Computed values

We ran DFT (r2SCAN) on Zr5Al3C (space group P6_3/mcm) and found that its electronic DOS at the Fermi energy is 0.69 per eV per atom.